compound & symmetry & case & method & remark & result \\
\hline
ZnRuCl6 & C2/m & - & r²SCAN+rVV10 & - & formation energy -0.99 eV/atom \\
BaSr2PdO5 & Immm, #71 & - & vdW-DF & - & theoretical electronic band gap 0.00 eV \\
A15 Mo3Ge & Pm-3n, #223 & dilute Y impurity & r²SCAN & it replaces Mo; with a chemical potential of -0.16 eV for the replaced atom & solution energy E_sol (elemental solute reference) 1.07 eV \\
Sr5Hf2Ta11Fe8Ru4Sb13S5 & P-4m2 & - & r²SCAN & - & atomic volume 20.3 Å^3/atom \\
C16H6F4N2O2 & P2_1/c, #14 & - & rVV10 & doubtful & harmonic average of the effective mass of holes over crystal directions 5.217 m_e \\
Ta5Ge3 & I4/mcm, #140 & - & r²SCAN & - & direction-averaged coefficient of linear thermal expansion (CLTE) at room temperature 7.6 10⁻⁶/K; mean CLTE, 300 K to 1000 K 7.9 10⁻⁶/K; mean linear CTE at room temperature (full QHA) 7.9 10⁻⁶/K; mode-averaged Grüneisen parameter ⟨γ⟩ at room temperature 1.95; (∂P/∂T)_V at room temperature 4.7 MPa/K; zero-point volume expansion 0.26 % of volume \\
Cu2PtGa & P2_1/m, #11 & - & r²SCAN & - & unscreened Drude plasma frequency ħω_p 5.39 eV; minimum unscreened ħω_p over polarizations 4.39 eV; position of the lowest plasmon resonance 16.50 eV; LSPR quality factor −ε′/ε″ (λ = 633 nm) 0.39; solar absorptivity of the opaque material 35 %; visible transmittance T_vis at a film thickness of 10 nm 27 % \\
Ca4Bi3 & I-43d, #220 & - & r²SCAN+rVV10 & metallic, and in good metals electrons carry most of the heat & B/G 2.08; speed of sound (longitudinal) 3.29 km/s; shear sound velocity 1.78 km/s; mean acoustic wave velocity 1.99 km/s; Debye temperature 187 K; glass limit of κ_lat 0.38 W/m·K \\
MgIn2F8 & C2/m & - & r²SCAN & - & mean vibrational wavenumber of the Mg sublattice 345 cm-1; mean vibrational wavenumber of the In sublattice 179 cm-1; mean vibrational wavenumber of the F sublattice 303 cm-1 \\
Ra3Nb2VO9 & P-3m1 & - & r²SCAN+U & - & net magnetization 0.00 Bohr magnetons per atom \\
K3AlO3 & C2/m, #12 & conduction-band electrons & HSE06+SOC & - & maximum power factor per unit relaxation time (PF/τ) at room temperature 2.8 ×10¹⁰ W/(m K² s); maximum power factor per unit relaxation time (PF/τ) at 600 K 7.8 ×10¹⁰ W/(m K² s); maximum power factor per unit relaxation time (PF/τ) at 900 K 14 ×10¹⁰ W/(m K² s) \\
AlSiP3 & Pnma, #62 & As_P center, 4c site at fractional coordinates (0.11, 0.25, 0.09), growth optimized for forming this defect & r²SCAN with HSE06 band edges & - & energy of formation for net charge 0 with the electron chemical potential at the VBM 0.14 eV \\
(110)-oriented Y2RuIrGa surface & Imm2, #44 & top layer a half layer of Ga, then Y & r²SCAN & - & work function 3.17 eV \\
CdSiN2 & I-42d & electrons & HSE06+SOC & - & maximum power factor per unit relaxation time (PF/τ) at room temperature 2.4 ×10¹⁰ W/(m K² s); maximum power factor per unit relaxation time (PF/τ) at 600 K 6.5 ×10¹⁰ W/(m K² s); maximum power factor per unit relaxation time (PF/τ) at 900 K 12 ×10¹⁰ W/(m K² s) \\
ordered Mg0.25Cd0.75O & Cmmm, #65 & ordered variant in P2/m & PBEsol & - & total-energy difference E − E(ordered Cmmm) 0.000 meV/atom \\
sulvanite-type Cu3VTe4 & P-43m & - & r²SCAN+rVV10 & - & F_vib(50 K) 27 meV/atom; F_vib(100 K) 21 meV/atom; F_vib(200 K) -1 meV/atom; F_vib(298 K) -35 meV/atom; F_vib(600 K) -183 meV/atom; F_vib(1000 K) -438 meV/atom \\
BaGe2F6 & C2/c & - & r²SCAN & - & elastic constant C44 19.4 GPa; elastic constant C55 11.5 GPa; elastic constant C66 15.5 GPa; elastic constant C15 3.9 GPa; elastic constant C25 -5.3 GPa; elastic constant C35 2.8 GPa \\
hexagonal boron nitride & - & (C_B–Mg_B) defect complex & PBE0 & - & ε(1+/0) − Ev 1.41 eV \\
SrLaAlS4 & P2_1/m, #11 & conduction-band electrons & HSE06+SOC & - & thermoelectric power at 600 K and a carrier density of 1e+18 cm⁻³ -516 μV K⁻¹; thermoelectric power at 600 K and a carrier density of 1e+19 cm⁻³ -321 μV K⁻¹; thermoelectric power at 600 K and a carrier density of 1e+20 cm⁻³ -146 μV K⁻¹ \\
elpasolite Rb2NaYF6 & Fm-3m & - & r²SCAN & - & energy above hull (E_hull) 3 meV/atom; crystal binding energy relative to isolated atoms 4.78 eV/atom; density 3.83 g/cc \\
ScHfTaO6 & P4_2nm, #102 & - & r²SCAN & - & B/G 2.07; speed of sound (longitudinal) 6.86 km/s; shear sound velocity 3.72 km/s; mean acoustic wave velocity 4.15 km/s; Debye temperature 538 K; glass limit of κ_lat 1.5 W/m·K \\
SrMgSF2 & P4mm, #99 & - & r²SCAN & - & modulus of the magnesium nuclear quadrupole coupling e²Qq/h 0.590 MHz; highest zero-field quadrupole resonance frequency of the Mg nuclei 0.177 MHz; Vzz at the S nucleus 3.32 ×10²¹ V/m²; electric field gradient asymmetry η at the sulfur nucleus 0.00; modulus of the sulfur nuclear quadrupole coupling e²Qq/h 5.58 MHz; highest zero-field quadrupole resonance frequency of the S nuclei 2.79 MHz \\
ordered Sr0.25Ca0.75O & P-43m, #215 & - & MACE-MPA-0 (machine-learned potential) & - & Hill shear modulus 23.60 GPa; VRH-averaged elastic modulus E 63.47 GPa; max. Γ phonon freq. (computed cell) 416.2 cm-1; energy relative to the composition-weighted average of CaO and SrO in their F-43m forms 10.26 meV/atom; Voigt-Reuss-Hill Poisson ratio ν_VRH 0.345; longitudinal acoustic velocity (polycrystalline average) 5.865 km/s \\
Ti6CoGa2 & P-62m, #189 & - & r²SCAN & - & N(E) within ~0.2 eV of EF 1.188 states/eV per atom \\